Computed values

r2SCAN+rVV10 gives gold (100) (Fm-3m)/sodium antimonide (0001) (P63/mmc), coincidence cell 3 (remark: this method failed a lab check: work of separation) an interface separation energy of 0.996 J m⁻².
r2SCAN meta-GGA predicts that tetragonal SrRhPd2B (P4/mmm) has a L* of 81, an a* coordinate in CIELAB color space of -3, a color parameter b* of 6 and a CIELAB chroma C* of 6.
r2SCAN meta-GGA predicts that the point defect Ga_Ti in hexagonal Ti3Se4 (P63/m) (dopant: Ga, 8.33%) has a density of states N(E) averaged over approximately E_F ± 0.4 eV of 0.655 states/eV per atom.
r2SCAN meta-GGA gives LuNiGa2 (Cmcm) a number of electrons in occupied 4s states per Ga atom of 1.0, an occupied Ga 4s band centre relative to E_F of -6.82 eV, a number of electrons in occupied 4p states per Ga atom of 2.3 and an occupied Ga 4p band centre relative to E_F of -3.18 eV.
r2SCAN+rVV10 predicts that rhombohedral ordered Bi2Te1.5S1.5 (R3m) has an atomic volume of 30.3 Å^3/atom.
DFT-LDA predicts that the (100) facet of tetragonal Ti2WB2 (P4/mbm) (slab thickness = 6.0 Å) has an electron work function of 4.08 eV.
GGA-PBEsol predicts that tetragonal CuAgZnSiSe4 (I-4) (remark: doubtful: the gap is so narrow that the bands may be inverted) has a directionally averaged hole effective mass (harmonic mean) of 0.137 m_0.
r2SCAN meta-GGA gives ErCo3Ga2 (P6/mmm) a shear modulus of 62 GPa and a Young's modulus of 162 GPa.
r2SCAN+rVV10 gives CuAu(101) on Ga2O3(0001) (corundum structure) (remark: this method failed a lab check: a work of adhesion's change between two substrates) a work of interfacial separation per unit area of 1.18 J m⁻², a work of adhesion (capped at twice the metal surface energy) of 1.18 J m⁻² and a contact angle of 99 deg.
r2SCAN+rVV10 gives monoclinic KGaTe2 (C2/c) a hole effective mass along the a axis of 0.95 m_0 and a hole effective mass along the b axis of 0.95 m_0.
r2SCAN meta-GGA predicts that CoRhTe4 (P21/c) has a J_s of 0.16 T and a Fermi-level spin polarization of 33 %.
r2SCAN meta-GGA gives orthorhombic La2MnSnSe5 (Cmc21) an average manganese spin moment with its induced spin polarisation included of 4.9 μ_B.
RPA@r2SCAN predicts that tetragonal CrRh2 (I4/mmm) has a ΔH_f of -0.12 eV atom⁻¹.
HSE06 hybrid DFT predicts that the (010) facet of double perovskite lanthanum zinc titanate (slab thickness = 5.6 Å) has a surface energy γ of 0.96 J m⁻².
HSE06 hybrid DFT gives hexagonal TiW2CrN4 (P-6m2) a calculated band gap E_g of 0.00 eV.
r2SCAN meta-GGA predicts that the (021) facet of monoclinic ScNi3Zn9 (C2/m) (NSP calculation) has a surface energy γ of 1.38 J m⁻².
r2SCAN meta-GGA gives La3AgZn8 (R3m) a d_NN(Zn–Zn) of 2.71 Å, a shortest La–Zn distance of 3.15 Å and a shortest Ag–Zn distance of 3.20 Å.
GGA-PBEsol predicts that tetragonal SrCo2In2 (I4/mmm) has a lowest Γ-point phonon frequency excluding acoustic modes (imaginary reported as negative) of 29.03 1/cm.
r2SCAN meta-GGA predicts that orthorhombic SrTaO3 (Imma) has a number of electrons in occupied 5d states per Ta atom of 2.9, an occupied Ta 5d band centre relative to E_F of -6.01 eV, a number of electrons in occupied 2p states per O atom of 5.1 and an occupied O 2p band centre relative to E_F of -6.90 eV.
DFT-LDA predicts that a neutral H interstitial in Mn2Ga2S5 (P-3m1) (36-atom cell) (remark: not the ground state; doubtful: the moment doesn't fit the electron count, so bands are partly filled on this k-mesh) has a net spin magnetization integrated over the cell of 38.25 μ_B and a highest spin moment of any atom of 4.609 μ_B.
r2SCAN+rVV10 with HSE06 band edges predicts that the Ga2AsP (100) (P-4m2) [zincblende (110)]/barium stannate (100) (Pm-3m) interface has a valence band lineup (film measured from the substrate) of 2.42 eV and a conduction band lineup (film measured from the substrate) of 1.60 eV.
r2SCAN meta-GGA gives tetragonal CoAgZn6 (P4/mmm) a product of resistivity and electron mean free path along the least favourable axis of 17.3 ×10⁻¹⁶ Ω m² and a spin polarization of the current of 70 %.
r2SCAN meta-GGA gives CaScRuO6 (P-31c) an electric field gradient V_zz at Ca of -0.68 ×10²¹ V/m², an asymmetry parameter of the electric field gradient at Ca of 0.00, an abs(C_Q) for Ca of 0.666 MHz, a highest NQR transition frequency for Ca of 0.143 MHz, an electric field gradient V_zz at Sc of 1.23 ×10²¹ V/m² and an asymmetry parameter of the electric field gradient at Sc of 0.00.
HSE06 hybrid DFT gives the point defect Cu_i in amorphous SiNO (atomic ratio Si:N:O = 36.4:18.2:45.5) (site-averaged) (remark: this method failed its lab check in oxides; a learned potential made the glass; HSE06 spreads holes too much in silica; often metastable) an ε(2+/+) − E_v of -0.32 eV and an E_c − ε(2+/+) of 5.77 eV.
SevenNet-l3i5 (machine-learned potential) gives monoclinic Cs2NaInBr4 (P2/m) a lowest Γ-point phonon frequency excluding acoustic modes (imaginary reported as negative) of 19.63 1/cm.
r2SCAN+DMFT at 600 K with a fixed double counting, paramagnetic gives FeRhAl2 (P-3m1) a calculated paramagnetic-phase band gap from dynamical mean-field theory of 0.0 eV, a largest DMFT instantaneous local moment m_inst along the spin quantisation axis of 2.22 μ_B and a largest long-lived local moment along one axis in paramagnetic DMFT of 1.60 μ_B.
r2SCAN+D3(BJ) predicts that AlBP2 (P3m1) (+1.5% uniaxial strain along [1-100]) has a calculated band gap E_g of 0.70 eV.
r2SCAN meta-GGA predicts that trigonal TlTi3Te6 (P-3m1) has a mass density of 6.43 g/cc, an energy above the lowest-energy combination of other phases of 16 meV/atom, a cohesive energy (E_coh) of 3.72 eV atom⁻¹ and a DOS at E_F of 0.51 per eV per atom.
r2SCAN meta-GGA predicts that rhombohedral NaAg2Be2F7 (R32) has an in-plane (ab) electron effective mass of 0.73 m_0 and an electron effective mass along the c axis of 1.1 m_0.
GGA-PBEsol predicts that tetragonal ZrScTi2Ni8In4 (I4/mmm) has a density of states N(E) averaged over approximately E_F ± 0.4 eV of 0.725 states/eV per atom.
r2SCAN meta-GGA gives orthorhombic LaMg6Ag6 (Immm) a DOS at the Fermi level of 0.52 per eV per atom.
r2SCAN meta-GGA gives cubic VNiRuGa (F-43m) a total magnetic moment per atom of 0.50 Bohr magnetons per atom.